First-principles data

film of Cmcm FeAl6(001) on Ccce AuSn4(001) / r2SCAN+rVV10 / work of separation 1.80 J/m² / shortest distance across 2.56 Å / contact potential 0.114 eV
cubic perovskite strontium manganite / r²SCAN / shear modulus 127 GPa / Young's modulus 313 GPa
Sr2IrGa in R3m / r²SCAN / density of states within about 0.2 eV of the Fermi level 0.656 states/eV per atom / Drude plasma energy (mean over directions) 3.327 eV / Drude plasma energy (in the basal plane) 3.612 eV / Drude plasma energy (along c) 2.664 eV / resistivity times mean free path, ρλ (mean over directions) 22.65 10⁻¹⁶ Ω m² / resistivity times mean free path, ρλ (in the basal plane) 20.15 10⁻¹⁶ Ω m²
SrAg2SiSe2S2 in C2 / r²SCAN / elastic constant (C46) -0.2 GPa
C20H36N4O4P2S4 in P-1 / r2SCAN with spin–orbit coupling / valence spin splitting 0.00 meV / valence spin splitting coefficient α 0.00 eV Å / conduction spin splitting 0.00 meV / conduction spin splitting coefficient α 0.00 eV Å
Mg2Nb3VN6 in P63/mcm, double counting: fixed, bands: pbesol, kelvin: 600 / PBEsol+DMFT at 600 K with a fixed double counting, paramagnetic / paramagnet's gap by DMFT 0.0 eV / mass enhancement by DMFT 1.50 / electronic heat capacity coefficient γ by DMFT, per formula unit 14.9 mJ/(mol K²) / paramagnet's largest lasting local moment along one axis by DMFT 0.60 μB / largest instantaneous local moment along one axis by DMFT 1.78 μB
Ce2Tc2Si2C in C2/m / r²SCAN / nearest neighbours (Tc–C) 1.92 Å / nearest neighbours (Tc–Si) 2.43 Å / nearest neighbours (Ce–C) 2.72 Å
NaNbSeS in P63mc / r²SCAN / energy above hull 7 meV/atom / cohesive energy 4.55 eV/atom / density 4.93 g/cm³
LaRuAl in Pnma / r²SCAN / width of hyperbolic range 0.00 eV / mean interband ε2 from 800 to 2500 nm 43
Si3Se4 in Pbam, -1.6% uniaxial strain along [010] / GGA-PBEsol / lowest optical phonon at the zone centre (negative if imaginary) 47.85 cm⁻¹
KAgMg2Cl6 in C2/c / r2SCAN+rVV10 / mean Bader charge (K) 0.86 e / mean Bader charge (Ag) 0.60 e / mean Bader charge (Mg) 1.72 e / mean Bader charge (Cl) -0.82 e
non-crystalline Si–Al–Zr–O (20.7 at.% Si, 10.5 at.% Al, 3.9 at.% Zr and 64.9 at.% O) / r2SCAN+rVV10 (remark: a learned potential made the glass; the cells have voids; this method failed its lab check; its conductivities tend to be low) / Allen-Feldman thermal conductivity at 300 K 0.830 W/(m K) / thermal diffusivity at 300 K 0.438 mm²/s
film of Pm-3n Nb3Ge(100) on Pnma Ba3GeO(010) / r2SCAN+rVV10 / shortest distance across 2.01 Å / interface dipole 2.16 eV
Sb2CNS3F11 in P-1, 121Sb Mössbauer spectrum / r2SCAN+rVV10 / mean isomer shift against InSb 9.63 mm/s
C8H7NdO9 in P-1 / HSE06 (remark: 4f levels left out) / calculated band gap 6.06 eV
TaCoNiCu in Pmmm / LDA (remark: doubtful: it includes the strain energy of another functional's geometry) / formation energy -0.09 eV/atom
Ra3SnSi3Se in Cm / r2SCAN+rVV10 / formation energy -0.89 eV/atom
Ta3C2Si in P63/mmc / r²SCAN / density 12.88 g/cm³ / mean distance to the nearest neighbour 2.280 Å / lattice constant a 3.162 Å / lattice constant c 17.73 Å / mean distance from the Ta site to its first shell of neighbours 2.218 Å
YCuAs in P-6m2 / r²SCAN / volume 18.9 Å³/atom
Sn2BiSbTe5 in Cmc21 / LDA / calculated band gap 0.00 eV
Ho2Te5O13 in P-1 / r2SCAN+rVV10 (remark: 4f levels left out) / energy above hull 6 meV/atom / density 6.55 g/cm³ / formation energy with spin-orbit coupling -1.918 eV/atom
sodium neodymium tungstate (NaNdW2O8) in I-4 / r²SCAN (remark: 4f moments left out) / net magnetic moment 0.00 μB/atom
CaAu2Ge in Pnma / r²SCAN / permittivity at 633 nm (ε1) 0.86 / permittivity at 633 nm (ε2) 11
IrSiO4 in P1 / r²SCAN / formation energy -1.91 eV/atom